Calculated properties

hexagonal lanthanum rhodium arsenide (LaRhAs) [P6̄m2] by r2SCAN => σ_abs/V for a small spherical nanoparticle in water at λ = 400–700 nm 22 μm²/μm³, σ_abs/V for a small spherical nanoparticle in water at λ = 700–1350 nm 5.2 μm²/μm³
monoclinic intermetallic La₈RhZn₂ [C2/m] by r2SCAN => σ_abs/V for a small spherical nanoparticle in water at λ = 400–700 nm 16 μm²/μm³, σ_abs/V for a small spherical nanoparticle in water at λ = 700–1350 nm 3.7 μm²/μm³